| formula | space group | functional | result |
|---|---|---|---|
| Ce2ZrO6 | P-3m1 | MACE-MPA-0 (machine-learned potential) | conventional cell volume (9 atoms) 115.5 Å³ |
| Al2PtMn4B4O12 | #121 | r²SCAN+U | conventional cell volume 536.4 Å³; number of formula units Z 2 |
| Ti2AgIn | P4mm | LDA | conventional cell volume (4 atoms) 68.14 Å³ |
| Ga6HfY | #123 | SOGGA | conventional cell volume (8 atoms) 138.1 Å³; volume per atom 17.26 Å³ |
| zinc tin antimonide | #122 | r2SCAN | conventional cell volume 504.8 Å³; number of atoms in the cell 16 |
| strontium selenide | #160 | r²SCAN+rVV10 | conventional cell volume (hexagonal axes) 367.8 Å³; number of atoms in the cell 12; volume per atom 30.65 Å³ |
| Ti3Te4 | #12 | r2SCAN | conventional cell volume 350.7 Å³; number of atoms in the cell 14 |
| W3NbS4Se4 | #44 | r²SCAN+D3(BJ) | conventional cell volume 470.6 Å³; number of formula units Z 2 |
| Y2GaPb2As | Amm2 | PET-MAD-S 1.6 (machine-learned potential) | conventional cell volume 306.1 Å³; number of formula units Z 2 |
| FeCaO2 | #12 | r²SCAN+U | conventional cell volume 94.96 Å³; number of atoms in the cell 8; volume per atom 11.87 Å³ |
| Al6Sc2Y | #191 | r2SCAN | conventional cell volume (9 atoms) 173.0 Å³ |
| ScP3O8F2 | #1 | r2SCAN | conventional cell volume 196.3 Å³; number of atoms in the cell 14; volume per atom 14.02 Å³ |
| AuSb2O6 | P42/mnm | r2SCAN | conventional cell volume 222.3 Å³; number of atoms in the cell 18; volume per atom 12.35 Å³ |
| calcium hexaboride | #221 | r2SCAN | conventional cell volume (7 atoms) 70.86 Å³ |
| Li3VS4 | P-43m | r²SCAN+rVV10 | conventional cell volume (8 atoms) 202.3 Å³ |
| WRu6Al5 | Cmmm | PET-OMat-S (machine-learned potential) | conventional cell volume (Z = 2) 331.7 Å³ |
| zirconium triselenide | #11 | rev-vdW-DF2 | conventional cell volume (8 atoms) 190.8 Å³ |
| europium | #229 | LAK | conventional cell volume 89.70 Å³; number of atoms in the cell 2; volume per atom 44.85 Å³ |
| TaWTe4 | P-6m2 | rev-vdW-DF2 | conventional cell volume (Z = 1) 157.1 Å³; volume per atom 26.18 Å³ |
| ferroselite (iron diselenide) | - | r2SCAN | conventional cell volume (6 atoms) 98.70 Å³ |
| Ca5AuIn4 | P4/mmm | r2SCAN | conventional cell volume 272.4 Å³; number of formula units Z 1 |
| MgLa2O4 | #139 | r2SCAN | conventional cell volume (Z = 2) 189.8 Å³; volume per atom 13.56 Å³ |
| cubic perovskite NbBaO3 | - | PBEsol | conventional cell volume 67.59 Å³; number of atoms in the cell 5; volume per atom 13.52 Å³ |
| TaMoN2 | P3m1 | PET-OMAD-S (machine-learned potential) | conventional cell volume 163.7 Å³; number of formula units Z 4 |